compound; symmetry; functional; result
HfW₃Se₈; P1; MACE-MPA-0 (machine-learned potential); "unit cell volume (Z = 1) 244.2 Å³; volume per atom 20.35 Å³"
ZnSe; -; LDA; "unit cell volume (8 atoms) 173.8 Å³; volume per atom 21.72 Å³"
Hf₂ZrTaN₄; I4̄m2; SevenNet-l3i5 (machine-learned potential); unit cell volume (Z = 2) 185.2 Å³
Fe₈Ni₈Ga₆Si₇; Fm3̄m; PBE; "unit cell volume 1412 Å³; number of atoms in the cell 116"